Ni$_{2}$CuIn$_{4}$ (space group R$\bar{3}$m) | AM05 | volume of the unit cell (hexagonal axes, 21 atoms) 390.2 Å³ | volume per atom 18.58 Å³
Ce$_{2}$ThCmO$_{8}$ (space group P4/mmm) | r2SCAN | volume of the unit cell 163.8 Å³ | number of atoms in the cell 12
KLaNbMoO6 (space group P63/mmc) | r2SCAN | volume of the unit cell 521.6 Å³ | number of formula units Z 4
Au$_{2}$Ag$_{12}$In$_{5}$ (space group C2/m) | PET-OMat-S (machine-learned potential) | volume of the unit cell (38 atoms) 756.1 Å³
Sr$_{4}$FeOsO$_{8}$ (space group Cmmm) | r²SCAN+U | volume of the unit cell (Z = 2) 387.8 Å³ | volume per atom 13.85 Å³
Zr$_{2}$TiMoSe$_{8}$ (space group P2/m) | LDA | volume of the unit cell 256.2 Å³ | number of formula units Z 1
NiCoAlO$_{4}$ (space group P2/c) | r²SCAN+U | volume of the unit cell 261.2 Å³ | number of formula units Z 4
Ca$_{2}$ZnO$_{2}$I$_{2}$ (space group C2/m) | PBEsol+D3(BJ) (remark: doubtful: it relaxed to a cell whose proportions differ from the given one's by over 8%) | volume of the unit cell 287.6 Å³ | number of atoms in the cell 14
InRh4Se8 (space group F-43m) | r2SCAN | volume of the unit cell 1192 Å³ | number of formula units Z 4
NaCdIrH6 (space group F-43m) | r2SCAN | volume of the unit cell (Z = 4) 335.5 Å³
ScHf$_{2}$Zn$_{9}$ (space group C2/m) | r2SCAN | volume of the unit cell 379.4 Å³ | number of atoms in the cell 24 | volume per atom 15.81 Å³
GaAlNP (space group P222$_{1}$) | PBE | volume of the unit cell 124.2 Å³ | number of formula units Z 2
HgPbO3 (space group R-3) | PBEsol | volume of the unit cell (hexagonal axes, Z = 6) 434.6 Å³
PtNi7 (space group P-6m2) | PBEsol | volume of the unit cell 88.77 Å³ | number of atoms in the cell 8 | volume per atom 11.10 Å³
AgCuSb (space group P4/nmm) | PET-OMat-S (machine-learned potential) | volume of the unit cell 114.5 Å³ | number of formula units Z 2
α-titanium | HSEsol | volume of the unit cell 33.44 Å³ | number of atoms in the cell 2
Cr2Os (space group Fd-3m) | OFR2 | volume of the unit cell 286.0 Å³ | number of formula units Z 8
Ni2TaAl (space group Fm-3m) | revPBE | volume of the unit cell (16 atoms) 217.8 Å³
Cs$_{3}$Rb$_{2}$AuBi$_{2}$ (space group R$\bar{3}$m) | HSE06 | volume of the unit cell (hexagonal axes, 24 atoms) 1108 Å³
Zr$_{2}$CuAs (space group Amm2) | r2SCAN | volume of the unit cell 144.3 Å³ | number of formula units Z 2
NpSn$_{3}$ (space group Pm$\bar{3}$m) | r2SCAN | volume of the unit cell 103.6 Å³ | number of formula units Z 1 | volume per atom 25.89 Å³
AgMg$_{2}$GaS$_{4}$ (space group I$\bar{4}$2m) | r2SCAN | volume of the unit cell (Z = 2) 353.8 Å³
Al2Si2O7 (space group C2/m) | SevenNet-0 (machine-learned potential) | volume of the unit cell 221.6 Å³ | number of atoms in the cell 22
KCu$_{2}$SnF$_{8}$ (space group P$\bar{1}$) | r2SCAN | volume of the unit cell (12 atoms) 179.0 Å³ | volume per atom 14.92 Å³